When Cs2PaSI5 [I4mm] is calculated with r2SCAN+rVV10, the EFG tensor eigenvalue Vzz for S is -5.93 ×10²¹ V/m², the ηQ(S) is 0.00, the absolute value of the nuclear quadrupole coupling constant of sulfur is 9.95 MHz and the max. NQR freq. (S) is 4.98 MHz.
When CsCuZrTe2S [Cmcm] is calculated with r2SCAN+rVV10, the EFG tensor eigenvalue Vzz for Te is 7.09 ×10²¹ V/m², the ηQ(Te) is 0.87, the EFG tensor eigenvalue Vzz for S is -3.50 ×10²¹ V/m², the ηQ(S) is 0.99, the absolute value of the nuclear quadrupole coupling constant of sulfur is 5.87 MHz and the max. NQR freq. (S) is 3.38 MHz.
We ran DFT-r2SCAN on Zr2FeCu [P4/mmm] and found that its EFG tensor eigenvalue Vzz for Cu is -0.49 ×10²¹ V/m², its ηQ(Cu) is 0.00, its absolute value of the nuclear quadrupole coupling constant of copper is 2.61 MHz and its max. NQR freq. (Cu) is 1.31 MHz.
We ran DFT-r2SCAN on CaSc2Se4 [Cmcm] and found that its EFG tensor eigenvalue Vzz for Ca is 2.59 ×10²¹ V/m², its ηQ(Ca) is 0.30, its absolute value of the nuclear quadrupole coupling constant of calcium is 2.56 MHz, its max. NQR freq. (Ca) is 0.543 MHz, its EFG tensor eigenvalue Vzz for Sc is -1.89 ×10²¹ V/m² and its ηQ(Sc) is 0.25.
When La2CoZnC [P4/mmm] is calculated with DFT-r2SCAN, the EFG tensor eigenvalue Vzz for C is -2.97 ×10²¹ V/m² and the ηQ(C) is 0.01.
When SrGeWO6 [P312] is calculated with DFT-r2SCAN, the EFG tensor eigenvalue Vzz for Sr is -3.20 ×10²¹ V/m², the ηQ(Sr) is 0.00, the absolute value of the nuclear quadrupole coupling constant of strontium is 23.6 MHz, the max. NQR freq. (Sr) is 3.93 MHz, the EFG tensor eigenvalue Vzz for Ge is -0.91 ×10²¹ V/m² and the ηQ(Ge) is 0.00.
When CaRhGa2 [Cmcm] is calculated with DFT-r2SCAN, the EFG tensor eigenvalue Vzz for Ga is 7.61 ×10²¹ V/m², the ηQ(Ga) is 0.01, the absolute value of the nuclear quadrupole coupling constant of gallium is 31.5 MHz and the max. NQR freq. (Ga) is 15.7 MHz.
We ran DFT-r2SCAN on La3Fe4Al2 [C2/m] and found that its EFG tensor eigenvalue Vzz for Al is 2.97 ×10²¹ V/m², its ηQ(Al) is 0.48, its absolute value of the nuclear quadrupole coupling constant of aluminum is 10.5 MHz and its max. NQR freq. (Al) is 3.03 MHz.
When Ba4ZrAs4 [P42/nmc] is calculated with r2SCAN+rVV10, the EFG tensor eigenvalue Vzz for Ba is -3.82 ×10²¹ V/m², the ηQ(Ba) is 0.91, the absolute value of the nuclear quadrupole coupling constant of barium is 21.8 MHz, the max. NQR freq. (Ba) is 12.3 MHz, the EFG tensor eigenvalue Vzz for Zr is 1.39 ×10²¹ V/m² and the ηQ(Zr) is 0.00.
When C11H10Cu2I2N2S [P-1] is calculated with r2SCAN+rVV10, the EFG tensor eigenvalue Vzz for S is -19.2 ×10²¹ V/m², the ηQ(S) is 0.72, the absolute value of the nuclear quadrupole coupling constant of sulfur is 32.2 MHz and the max. NQR freq. (S) is 17.5 MHz.
When LaIrIn [C2/m] is calculated with DFT-r2SCAN, the EFG tensor eigenvalue Vzz for La is 5.45 ×10²¹ V/m², the absolute value of the nuclear quadrupole coupling constant of lanthanum is 27.2 MHz, the max. NQR freq. (La) is 5.72 MHz, the EFG tensor eigenvalue Vzz for In is 12.3 ×10²¹ V/m² and the ηQ(In) is 0.90.
We ran DFT-r2SCAN on YAu4Zn2Al [R-3m] and found that its EFG tensor eigenvalue Vzz for Al is 0.83 ×10²¹ V/m², its ηQ(Al) is 0.00, its absolute value of the nuclear quadrupole coupling constant of aluminum is 2.94 MHz and its max. NQR freq. (Al) is 0.881 MHz.
We ran DFT-r2SCAN on BaIr2PdGa4 [R-3m] and found that its EFG tensor eigenvalue Vzz for Ba is -5.37 ×10²¹ V/m², its ηQ(Ba) is 0.00, its absolute value of the nuclear quadrupole coupling constant of barium is 30.6 MHz, its max. NQR freq. (Ba) is 15.3 MHz, its EFG tensor eigenvalue Vzz for Pd is 0.78 ×10²¹ V/m² and its ηQ(Pd) is 0.00.
We ran DFT-r2SCAN on Ba2Cu2PaS5 [C2/m] and found that its EFG tensor eigenvalue Vzz for Ba is -5.32 ×10²¹ V/m², its ηQ(Ba) is 0.69, its absolute value of the nuclear quadrupole coupling constant of barium is 30.4 MHz, its max. NQR freq. (Ba) is 16.3 MHz, its EFG tensor eigenvalue Vzz for Cu is 2.39 ×10²¹ V/m² and its ηQ(Cu) is 0.37.
We ran r2SCAN+rVV10 on (NH4)2SrFe(CN)6 [P21/c] and found that its EFG tensor eigenvalue Vzz for Sr is 1.45 ×10²¹ V/m², its ηQ(Sr) is 0.63, its absolute value of the nuclear quadrupole coupling constant of strontium is 10.7 MHz, its max. NQR freq. (Sr) is 1.73 MHz, its EFG tensor eigenvalue Vzz for Fe is 0.32 ×10²¹ V/m² and its ηQ(Fe) is 0.95.
When Y3ScSi2C [Immm] is calculated with DFT-r2SCAN, the EFG tensor eigenvalue Vzz for Sc is -12.7 ×10²¹ V/m², the ηQ(Sc) is 0.02, the absolute value of the nuclear quadrupole coupling constant of scandium is 67.5 MHz, the max. NQR freq. (Sc) is 14.5 MHz, the EFG tensor eigenvalue Vzz for Si is -1.81 ×10²¹ V/m² and the ηQ(Si) is 0.82.